DFT results

At the HSE06 hybrid DFT level, GaRe₂C [R3m] shows a cell volume (hexagonal axes) of 147.6 Å³ and a number of formula units Z of 3.
According to r2SCAN meta-GGA, HgTe [F-43m] has a cell volume V (8 atoms) of 284.7 Å³ and a volume per atom of 35.59 Å³.
According to WC, RbNaPH [P3m1] has a cell volume V (4 atoms) of 96.47 Å³.
According to r2SCAN meta-GGA, KFeF₄ (potassium tetrafluoroferrate(III)) [Cmc2₁] has a conventional cell volume (Z = 4) of 355.0 Å³ and a volume per atom of 14.79 Å³.
According to DFT-LDA, Sn₃P₄ [P6₃/m] has a cell volume V (14 atoms) of 389.7 Å³ and a volume per atom of 27.84 Å³.
According to r2SCAN meta-GGA, Al₂Li₂GeP₄ [I222] has a conventional cell volume of 341.5 Å³ and a number of atoms in the cell of 18.
According to GGA-PBE, ScHS [P6₃/mmc] has a unit cell volume (Z = 2) of 75.78 Å³ and a volume per atom of 12.63 Å³.
At the r2SCAN+rVV10 level, C18H15N3O [P-1] shows a volume of the unit cell of 646.0 Å³ and a number of formula units Z of 2.